DFT results

Q: What does derived from r²SCAN and from the RPA on formation and cohesion (on r²SCAN's orbitals) give for Hf2O in Pnnm?
A: The unsigned error in the DFT E_form relative to RPA is 0.052 eV per atom.